DFT results

monoclinic AlCu8 (space group C2/m, monoclinic) by EAM (force field) → cell volume (18 atoms) 222.0 Å³
IrAl6Si2 (space group P-62m) by PET-OMat-S (machine-learned potential) → volume of the conventional unit cell (Z = 1) 145.8 Å³